Calculated properties

KSrCoO3 (No. 64)
functional: PBE+U
cell volume V (48 atoms): 784.3 Å³

Be2Si (Fm-3m)
functional: r2SCAN
cell volume V (Z = 4): 147.5 Å³

Sc2InAlN4 (No. 160)
functional: PET-OMAD-S (machine-learned potential)
cell volume V (hexagonal axes): 258.8 Å³
number of formula units Z: 3

ZrNb3Fe6Ga2 (No. 156)
functional: r2SCAN
cell volume: 170.3 Å³
number of formula units Z: 1

Sc3Ir2 (No. 139)
functional: r2SCAN+rVV10
volume of the unit cell (10 atoms): 187.4 Å³
volume per atom: 18.74 Å³

Nb2AlC MAX phase (P63/mmc)
functional: r2SCAN
unit cell volume (Z = 2): 116.4 Å³

Ca2C2Te (No. 166)
functional: r2SCAN
unit-cell volume (hexagonal axes): 344.5 Å³
number of atoms in the cell: 15
volume per atom: 22.97 Å³

SrScO (No. 63)
functional: r2SCAN
conventional cell volume (Z = 52): 4148 Å³
volume per atom: 26.59 Å³

Lu2CoAl3 (No. 194)
functional: r2SCAN
cell volume V: 212.6 Å³
number of atoms in the cell: 12
volume per atom: 17.72 Å³

Cd2Si7P7Te2 (No. 147)
functional: r2SCAN+rVV10
unit cell volume (Z = 4): 1731 Å³

Ti4Cu3Ga (No. 166)
functional: r2SCAN
volume of the unit cell (hexagonal axes): 352.6 Å³
number of formula units Z: 3
volume per atom: 14.69 Å³

CePrH4 (No. 166)
functional: PET-OMat-S (machine-learned potential)
conventional cell volume (hexagonal axes, Z = 3): 251.1 Å³
volume per atom: 13.95 Å³

Al4BiSb3 (I-42m)
functional: r2SCAN+rVV10
unit-cell volume (Z = 2): 477.4 Å³
volume per atom: 29.84 Å³

Al2B6P2Sb5As (No. 8)
functional: PBEsol
unit cell volume (Z = 2): 575.1 Å³

CsInO2 (No. 62)
functional: r2SCAN
unit cell volume: 336.8 Å³
number of formula units Z: 4

Bi3InS6 (No. 11)
functional: PBEsol
cell volume V: 472.6 Å³
number of atoms in the cell: 20